[PBEsol] hcp yttrium, +0.5% equibiaxial strain in (0001): softest optical mode frequency at q = 0 (negative if unstable) = 91.01 cm^-1, phonon-limited in-plane resistivity ρab at 300 K = 68.95 micro-ohm cm, ρc (phonon-limited, 300 K) = 30.73 micro-ohm cm, electron-phonon coupling strength λ = 0.639, electron mean free path λ (300 K) = 2.283 nm [expt.: unstrained Y (α, P63/mmc): electron–phonon coupling constant 0.3; unstrained Y (α, hcp, P63/mmc): resistivity 72 μΩ cm (in the basal plane, 298 K), resistivity 35 μΩ cm (along c, 298 K)]
[r2SCAN] YAlWO₆ [No. 149]: volumetric mass density = 6.21 g cm⁻³, decomposition energy (negative if stable) = 29 meV per atom, crystal binding energy relative to isolated atoms = 6.71 eV/atom
[r²SCAN+rVV10] Li₄UO₅ [No. 87]: magnetic moment per atom = 0.00 Bohr magnetons per atom
[r²SCAN+rVV10] Cu₂TeSe [No. 99]: minimum plasma frequency over polarization directions = 4.18 eV, solar absorptance αs (flat surface) = 38 %, localised surface plasmon Q factor (−ε1/ε2) for 633 nm light = 3.56, 633 nm reflectivity = 83 %